First-principles data

| formula | symmetry | case | method | remark | result |
|---|---|---|---|---|---|
| tetragonal Ni6AlSi | P4/mmm, tetragonal | u: 11.7, j: 1.29, double counting: fixed, bands: r2scan, kelvin: 833 | r²SCAN+DMFT at 833 K with U = 11.7 eV, J = 1.29 eV and a fixed double counting, paramagnetic | - | energy gap from paramagnetic DMFT 0.0 eV; DMFT long-time local moment along one axis in the paramagnetic state, maximum over sites 0.20 μB |
| hexagonal Nb12CrAl5C6 | P-62m, hexagonal | double counting: fixed, bands: r2scan, kelvin: 600 | r²SCAN+DMFT at 600 K with a fixed double counting, paramagnetic | - | energy gap from paramagnetic DMFT 0.0 eV; long-lived local magnetic moment (DMFT) 1.91 μB; instantaneous local moment (DFT+DMFT) 2.82 μB |
| Ti2V3N5 | C2/m | double counting: following, bands: r2scan, kelvin: 600 | r²SCAN+DMFT at 600 K, paramagnetic | - | energy gap from paramagnetic DMFT 0.0 eV |
| cubic YMnAl4 | F-43m, cubic | double counting: fixed, bands: pbesol, kelvin: 600 | PBEsol+DMFT at 600 K with a fixed double counting, paramagnetic | - | energy gap from paramagnetic DMFT 0.0 eV; DMFT long-time local moment along one axis in the paramagnetic state, maximum over sites 3.56 μB; largest DMFT instantaneous local moment m_inst along the spin quantisation axis 3.71 μB |
| hexagonal Co6PdPt | P-6m2, hexagonal | - | r²SCAN+DMFT at 600 K with a fixed double counting, paramagnetic | - | energy gap from paramagnetic DMFT 0.0 eV; largest DMFT instantaneous local moment m_inst along the spin quantisation axis 1.64 μB; DMFT long-time local moment along one axis in the paramagnetic state, maximum over sites 0.92 μB |
| tetragonal Rh3V2O10 | P-421m, tetragonal | double counting: following, bands: pbesol, kelvin: 600 | PBEsol+DMFT at 600 K, paramagnetic | - | energy gap from paramagnetic DMFT 0.0 eV; DMFT long-time local moment along one axis in the paramagnetic state, maximum over sites 0.33 μB; largest DMFT instantaneous local moment m_inst along the spin quantisation axis 1.38 μB |
| full-Heusler Co2VGa | - | double counting: fixed, kelvin: 600 | PBEsol+DMFT at 600 K with a fixed double counting, paramagnetic | - | energy gap from paramagnetic DMFT 0.0 eV; DMFT mass renormalization 2.00; linear specific-heat coefficient γ (DMFT, per f.u.) 38.2 mJ/(mol K²); long-lived local magnetic moment (DMFT) 0.60 μB; instantaneous local moment (DFT+DMFT) 1.83 μB |
| trigonal TmCoI | P-3m1, trigonal | double counting: following, kelvin: 600 | r²SCAN+DMFT at 600 K, paramagnetic | 4f levels left out | energy gap from paramagnetic DMFT 0.0 eV |
| monoclinic NiCoSe4 | P21/c, monoclinic | double counting: fixed, bands: r2scan, kelvin: 600 | r²SCAN+DMFT at 600 K with a fixed double counting, paramagnetic | - | energy gap from paramagnetic DMFT 0.0 eV; DMFT long-time local moment along one axis in the paramagnetic state, maximum over sites 0.34 μB; largest DMFT instantaneous local moment m_inst along the spin quantisation axis 1.37 μB |
| Fe2B3 | Cmcm | double counting: fixed, bands: pbesol, kelvin: 600 | PBEsol+DMFT at 600 K with a fixed double counting, paramagnetic | - | energy gap from paramagnetic DMFT 0.0 eV; DMFT mass renormalization 1.98; linear specific-heat coefficient γ (DMFT, per f.u.) 28.3 mJ/(mol K²); DMFT long-time local moment along one axis in the paramagnetic state, maximum over sites 0.78 μB; largest DMFT instantaneous local moment m_inst along the spin quantisation axis 1.86 μB |
| Co3GaC | Pm-3m | - | r²SCAN+DMFT at 600 K with a fixed double counting, paramagnetic | - | energy gap from paramagnetic DMFT 0.0 eV; largest DMFT instantaneous local moment m_inst along the spin quantisation axis 1.42 μB; DMFT long-time local moment along one axis in the paramagnetic state, maximum over sites 0.21 μB |
| CsCl-type VMn | - | double counting: fixed, bands: r2scan, kelvin: 600 | r²SCAN+DMFT at 600 K with a fixed double counting, paramagnetic | - | energy gap from paramagnetic DMFT 0.0 eV; DMFT mass renormalization 1.21; DMFT long-time local moment along one axis in the paramagnetic state, maximum over sites 0.08 μB; largest DMFT instantaneous local moment m_inst along the spin quantisation axis 1.84 μB |
| cubic perovskite strontium chromite | - | j: 0.53, double counting: following, bands: r2scan, kelvin: 600 | r²SCAN+DMFT at 600 K with J = 0.53 eV, paramagnetic | - | energy gap from paramagnetic DMFT 0.0 eV; DMFT long-time local moment along one axis in the paramagnetic state, maximum over sites 1.47 μB; largest DMFT instantaneous local moment m_inst along the spin quantisation axis 2.125 μB |
| tau-MnAl | P4/mmm | double counting: fixed, kelvin: 600 | r²SCAN+DMFT at 600 K with a fixed double counting, paramagnetic | - | energy gap from paramagnetic DMFT 0.0 eV; largest DMFT instantaneous local moment m_inst along the spin quantisation axis 2.82 μB |
| cubic Nb5Fe3 | Im-3m, cubic | double counting: fixed, bands: pbesol, kelvin: 600 | PBEsol+DMFT at 600 K with a fixed double counting, paramagnetic | - | energy gap from paramagnetic DMFT 0.0 eV; DMFT mass renormalization 1.85; linear specific-heat coefficient γ (DMFT, per f.u.) 40.3 mJ/(mol K²); DMFT long-time local moment along one axis in the paramagnetic state, maximum over sites 0.69 μB; largest DMFT instantaneous local moment m_inst along the spin quantisation axis 1.86 μB |